- Sc3Bi2Se (space group No. 71): HSE06 theoretical band gap 0.00 eV
- Si3Ge/GeO2 interface: r²SCAN (remark: a learned potential made the glass; this method failed its lab check) density ρ of the insulating film 3.559 g/cm³, optical dielectric constant of the insulator 2.553
- Pm-3m ZrRh3(100) on P-43n Ag3PO4(100): r2SCAN+rVV10 shortest interfacial contact distance 2.08 Å, interface dipole (ID) -0.55 eV
- La2Co2Si (space group R-3m): r2SCAN+rVV10 ΔE_f -0.31 eV per atom
- Rh3Pb2Se2 (space group R-3m): r²SCAN ε″ (interband, 0.5 eV) 39, ε″ (interband, 0.75 eV) 34, ε″ (interband, 1 eV) 40, ε″ (interband, 1.25 eV) 28, ε″ (interband, 1.5 eV) 21, ε″ (interband, 2 eV) 14
- C11H14Cl3NO3 (space group P21): r2SCAN+rVV10 n-type DOS effective mass 5.2 mₑ, effective density of states at the conduction band edge at 300 K 2.9e+20 cm^-3, ΔE to next CB 0.03 eV, hole eff. mass 15 mₑ, density of states effective mass of holes 8.0 mₑ, VB effective density of states at 300 K 5.7e+20 cm^-3
- Ca4ScTa3N8 (space group No. 166): r²SCAN lightness (L*) 47, CIE a* -3, color parameter b* -20, CIELAB chroma 20
- LaPd6Au5 (space group No. 71): r²SCAN mean Bader charge on lanthanum atoms 1.54 e, mean Bader charge on palladium atoms -0.07 e, mean Bader charge on gold atoms -0.23 e
- La2FeO5 (space group No. 62): HSE06 theoretical lowest direct bandgap 1.06 eV
- Gd2O2Te (space group I4/mmm): r2SCAN and PBEsol optical permittivity ε_opt 8.03, phonon contribution to the static permittivity 16.1, real part of the refractive index 2.83, linear birefringence 0.364, reflectivity below the band gap 0.229, electronic polarisability 16.6 Å³ per formula unit
- orthorhombic MgSnN2, nitrogen-site vacancy, 4a (0.09, 0.13, 0.38): DD-RSH-CAM ε(3+/2+) − E_v 0.41 eV, E_c − ε(3+/2+) 2.29 eV, ε(2+/+) − E_v 0.53 eV, E_c − ε(2+/+) 2.18 eV, ε(+/0) − E_v 2.66 eV, E_c − ε(+/0) 0.05 eV
- SrBOF3 (space group No. 14): r²SCAN root-mean-square displacement of Sr along one axis at 0 K 0.043 Å, root-mean-square displacement of B along one axis at 0 K 0.052 Å, root-mean-square displacement of O along one axis at 0 K 0.056 Å, root-mean-square displacement of F along one axis at 0 K 0.063 Å
- BaSbF7 (space group P-1): r²SCAN Ba rms displacement from equilibrium along a, ⟨u_a²⟩^(1/2), at 298 K 0.104 Å, u_rms(Ba) along b at 298 K 0.121 Å, r.m.s. amplitude of thermal vibration of Ba along the c-axis at T = 298 K 0.118 Å, Sb rms displacement from equilibrium along a, ⟨u_a²⟩^(1/2), at 298 K 0.103 Å, u_rms(Sb) along b at 298 K 0.106 Å, r.m.s. amplitude of thermal vibration of Sb along the c-axis at T = 298 K 0.106 Å
- CaSc5Al3 (space group P63/mcm): r²SCAN elastic tensor component C11 136 GPa, elastic tensor component C12 46.0 GPa, elastic tensor component C13 23.9 GPa, elastic tensor component C33 121 GPa, elastic tensor component C44 47.2 GPa
- Eu3NbN4 (space group Fmm2): r²SCAN μ_Nb 0.05 μ_B
- CdPtSn2O6 (space group Cmmm), -0.75% uniaxial strain along [001]: MACE-MPA-0 (machine-learned potential) wavenumber of the lowest-lying optical phonon at the Brillouin zone centre (negative if imaginary) 54.04 1/cm
- Ni3InSnS2 (space group No. 166): HSE03 N(E) within ~0.4 eV of E_F 0.302 states/eV per atom
- BaAl2ZrO6 (space group No. 14), (001)-plane biaxial strain: +2.4%: rigid-ion Morse (force field) volume 13.6 Å^3/atom
- Cs2MgSiTe4 (space group No. 121): rMS-RPBEl volume 42.6 Å^3/atom
- HgInAsSe (space group No. 160), nitrogen dopant on a selenium site, in the growth regime where the defect forms most readily: r2SCAN+rVV10 with HSE06 band edges charge-state +1 formation energy (E_F at the VB maximum) 4.30 eV, charge-state 0 formation energy (E_F at the VB maximum) 3.56 eV, charge-state -1 formation energy (E_F at the VB maximum) 3.59 eV
- CaCd3I8 (space group R-3m): r2SCAN+rVV10 ΔE_hull 10 meV/atom, cohesive energy of the solid 2.47 eV per atom, density ρ 5.20 g/cm³, spin-orbit-corrected formation energy per atom -0.969 eV per atom
- C5H8NO3PS (space group No. 14): r2SCAN+rVV10 electron effective mass along a 3.3 mₑ, electron effective mass along b 38 mₑ
- Ti4Co9 (space group R-3m): r²SCAN volume 12.4 Å^3/atom
- BaSrCdSb2 (space group No. 36): HSE06 theoretical lowest direct bandgap 1.13 eV, theoretical E_gap with SO coupling 0.74 eV, theoretical min. direct gap (incl. SOC) 0.95 eV
- Y2FeIr4Si3 (space group No. 115): r2SCAN with spin–orbit coupling iron orbital moment m_orb for S ∥ c 0.082 μ_B, orbital moment per Fe atom (M ∥ a) 0.077 μ_B
- SbPS4 (space group No. 2), sulfur self-interstitial: r2SCAN+rVV10 with HSE06 band edges zero-phonon line (ZPL) for hole capture at q = -2 1.42 eV, d_FC (hole capture, initial charge state -2) 0.67 eV, mean phonon energy of the q → q + 1 hole-capture transition with q = -2 15 meV, HR factor S, lower limit (h⁺ capture, charge state -2) 43.6, classical hole capture barrier (q = -2) 0.20 eV, peak photon energy emitted if hole capture by the -2 charge state is radiative 0.74 eV
- Pd5CdSe (space group No. 123): r²SCAN elastic tensor component C11 192 GPa, elastic tensor component C12 124 GPa, elastic tensor component C13 121 GPa, elastic tensor component C33 189 GPa, elastic tensor component C44 54.7 GPa, elastic tensor component C66 60.1 GPa
- Sr2LaMoO6 (space group No. 12): HSE06 theoretical lowest direct bandgap 1.66 eV
- FrTaN2 (space group I-42d): r²SCAN electron effective mass in the ab plane 0.49 mₑ, electron effective mass m_e* along the c direction 0.68 mₑ
- C18H12 (space group No. 14): r2SCAN+rVV10 shifted to the HSE06 gap theoretical absorption onset energy minus bandgap 0.20 eV, absorption threshold for vertical transitions at α = 10 μm⁻¹ 2.35 eV, α_dir(589 nm) 0.00 per μm, ideal solar cell efficiency η (thickness L = 0.5 μm, direct absorption) 13.1 %
- Al11O15N (space group No. 1), magnesium dopant on an aluminum site, lattice site 1a (0.53 0.0 0.48), growth environment most favourable for its incorporation: r2SCAN with HSE06 band edges defect formation enthalpy with the Fermi energy at midgap 1.32 eV
- 4H-BaRuO3, Ru 3d core level, reference: ruthenium, in space group 194: r²SCAN Fermi-referenced E_B 280.78 eV, ΔBE 0.78 eV, initial-state core-level shift 1.21 eV, final-state contribution to the core-level shift -0.43 eV